At the hybrid DFT (HSE06) level, KNiUTe3 in Cmcm, orthorhombic shows a theoretical min. direct gap of 1.15 eV.
According to r2SCAN+rVV10, SnSbTe in P4/nmm, tetragonal has an average volume per atom of 30.2 Å^3/atom.
According to DFT (r2SCAN), SrSiO3 in P212121, orthorhombic has an n-type DOS effective mass of 0.45 mₑ, an effective density of states at the conduction band edge at 300 K of 7.5e+18 cm^-3, an energy of the next conduction band above the lowest one of 1.12 eV, a hole effective mass of 6.7 mₑ, a hole DOS mass m_dh of 11 mₑ and a valence band effective density of states N_v at 300 K of 9.3e+20 cm^-3.
According to r2SCAN+U+rVV10 shifted to the HSE06 gap, NaScVBr6 in P-31c has an E_onset (direct absorption, α = 1/μm) of 3.24 eV, a theoretical onset energy in excess of the band gap E_g of 0.09 eV, an E_onset (direct absorption, α = 10/μm) of 3.38 eV, an α_direct at λ = 589 nm of 0.00 per μm and a maximum theoretical PV efficiency for a 0.5-micrometer-thick absorber (direct absorption only) of 1.7 %.
According to r2SCAN+U, Ba2NdCu3O6 in P4/mmm has a Ba 5p orbital occupancy per atom of 5.9, an occupied Ba 5p band center relative to the valence band maximum of -11.42 eV, a Nd 5d orbital occupancy per atom of 1.3, an occupied Nd 5d band center relative to the valence band maximum of -3.46 eV, a Cu 3d orbital occupancy per atom of 9.4 and an occupied Cu 3d band center relative to the valence band maximum of -3.49 eV.
According to r2SCAN + spin-orbit coupling, valence-band holes in RbSb2(PO4)(SO4)2 in P-1, triclinic has a 900 K Seebeck coefficient when doped to 1e+18 carriers per cubic centimeter of 778 uV/K, a 900 K Seebeck coefficient when doped to 1e+19 carriers per cubic centimeter of 579 uV/K, a 900 K Seebeck coefficient when doped to 1e+20 carriers per cubic centimeter of 381 uV/K and a 900 K Seebeck coefficient when doped to 1e+21 carriers per cubic centimeter of 182 uV/K.
According to hybrid DFT (HSE06), CaMg2(PO4)2 in P-3, trigonal has a theoretical min. direct gap of 6.82 eV and a theoretical electronic band gap E_g with SOC included of 6.81 eV.
At the r2SCAN+D4 level, NbS3-I in P-1, triclinic shows a density of 4.05 g/cm3 and a signed distance to the hull of all other phases (positive above) of 19 meV atom⁻¹. Experiment gives it a density of 4.143 g/cm³ (distorted ZrSe3 type).
At the r2SCAN+rVV10 level, BaCuBi2 in P4/nmm shows a CIELAB lightness L* of 62, an a* coordinate in CIELAB color space of 13, a CIELAB b* (+ yellow, − blue) of -11 and a metric chroma C*_ab of 17.
At the r2SCAN + spin-orbit coupling level, TiS3 in Cmcm, orthorhombic (remark: The undoped crystal's own electrons and holes change the coefficient by 10 μV/K or more up to 10¹⁹ per cm³ at 600 K and up to 10¹⁹ at 900 K, and the second set's often at heavier doping and lower temperature too. Those values hang on the gap, and on giving electrons and holes the same relaxation time. r2SCAN usually makes a gap too narrow. HSE06 gives these bands a gap of 1.00 eV) shows an intrinsic Seebeck coefficient at 300 K with DOS scattering of 227 uV/K, an intrinsic Seebeck coefficient at 600 K with DOS scattering of 116 uV/K and an intrinsic Seebeck coefficient at 900 K with DOS scattering of 72 uV/K.
According to DFT (r2SCAN), L21 MnCo2Al has a spin polarization near the Fermi level of 24.56 % and a maximum local spin moment of 2.919 Bohr magnetons.
According to DFT (r2SCAN), ZrTi3Fe4 in P4/mmm, tetragonal has a g(E_F) of 0.64 per eV per atom.
According to r2SCAN+rVV10, EuCl2·2H2O in C2/c has a theoretical min. direct gap of 1.31 eV.
At the DFT (r2SCAN) level, ScCuZn2 in F-43m shows a modulus of rigidity of 42.9 GPa, a Young modulus of 113 GPa, a Poisson ratio of 0.32, a density of 6.65 g/cm3, a bulk modulus B of 103 GPa and an elastic anisotropy (universal index) of 1.5.
According to DFT (r2SCAN), Pb2MgTeO6 in R-3 has an E(VB) − E(VB−1) of 0.22 eV.
According to hybrid DFT (HSE06), In5N2As2Sb in R3m, rhombohedral (-2% uniaxial deformation along [0001]) has a theoretical electronic band gap of 0.00 eV.
According to r2SCAN+SOC, HfZr3Sb2P2 in P3m1 (-0.5% biaxial strain in the (10-10) plane) has a density of electronic states g(E) within roughly 0.2 eV on either side of the Fermi level of 0.234 states/eV per atom.
At the r2SCAN with HSE06 band edges level, C substituting for O in Ag3NSeO3 in R3c, rhombohedral shows an ε(+/2+) − E_v of 0.51 eV, an E_c − ε(+/2+) of 1.35 eV, an ε(0/+) − E_v of 1.01 eV and an E_c − ε(0/+) of 0.84 eV.
At the DFT (r2SCAN) level, Ce3Ga4Cl in I4/mcm, tetragonal shows a plasma frequency ω_p of 2.17 eV, a square root of the mean-square Fermi velocity of 3.09 ×10⁵ m/s, a ρλ of 36.1 ×10⁻¹⁶ Ω m², an ω_p,min of 2.12 eV, a largest principal value of ω_p of 2.25 eV and a resistivity–mean free path product along the best axis of 34.3 ×10⁻¹⁶ Ω m².
According to PET-OMat-S (machine-learned potential), Ta2IrNi8 in C2/m, monoclinic ((001) plane strained biaxially by -0.75%) has an energy relative to the unstrained structure of 1.608 meV atom⁻¹ and an average in-plane stress (tensile positive) of -2.781 GPa.
At the mTASK level, CaSnO2S in P4mm shows a conduction-band effective mass of 0.22 mₑ.
At the DFT (PBEsol) level, RuCu3Al8 in C222, orthorhombic shows a density of electronic states g(E) within roughly 0.4 eV on either side of the Fermi level of 0.404 states/eV per atom.
According to DFT (r2SCAN), Heusler Ni2VAl has a density of 6.83 g/cm3, a signed distance to the hull of all other phases (positive above) of 40 meV atom⁻¹, an atomisation energy per atom of 4.79 eV atom⁻¹ and a total density of states (TDOS) at E_F of 0.76 per eV per atom.
According to rev-vdW-DF2, La2YSc in Pmmm, orthorhombic has an average volume per atom of 31.4 Å^3/atom.
At the DFT (r2SCAN) level, Fe–Zr–B–P metallic glass (65 at.% Fe, 5 at.% Zr, 17 at.% B and 13 at.% P) (remark: a learned potential made the glass) shows a density of 6.929 g/cm3 and an energy of formation from the elements of -0.154 eV atom⁻¹.
According to DFT (r2SCAN), Ta6PtGa in Pm-3 has an average volume per atom of 17.2 Å^3/atom.
According to r2SCAN+rVV10 with HSE06 band edges, F-43m CdS(110) on Fm-3m BaTe(100) has a valence band offset ΔE_v (positive if lower in the substrate) of -0.875 eV and a conduction band offset ΔE_c (positive if lower in the substrate) of -0.809 eV.
At the DFT (r2SCAN) level, BaB2Se4 in I4/m shows a principal EFG component V_zz at the Ba site of 13.5 ×10²¹ V/m², an asymmetry parameter η of the Ba EFG tensor of 0.00, a Ba quadrupolar coupling magnitude of 76.9 MHz, a highest NQR transition frequency for Ba of 38.4 MHz, a principal EFG component V_zz at the B site of 0.00 ×10²¹ V/m² and a principal EFG component V_zz at the Se site of -26.0 ×10²¹ V/m².
At the r2SCAN+rVV10 level, InAsSe in Pnma (at 300 K) shows a percentage ratio of third-order to harmonic forces under classical thermal sampling of 18, a percentage of the inverse lifetime of heat-carrying phonons due to four-phonon collisions of 10 and a percentage of κ_lat carried by phonon coherences of 2.
According to r2SCAN+rVV10, BaSrGdNbO6 in P21, monoclinic has an incompressibility of 144 GPa.
At the DFT (r2SCAN) level, ScHf3Pt4 in Pm, monoclinic shows an average volume per atom of 18.6 Å^3/atom.
At the DFT (r2SCAN) level, Mg2PdPt6 in P42/mnm, tetragonal shows a plasma frequency ω_p of 2.98 eV, a square root of the mean-square Fermi velocity of 3.26 ×10⁵ m/s, a ρλ of 20.3 ×10⁻¹⁶ Ω m², an ω_p,min of 2.86 eV, a largest principal value of ω_p of 3.03 eV and a resistivity–mean free path product along the best axis of 18.9 ×10⁻¹⁶ Ω m².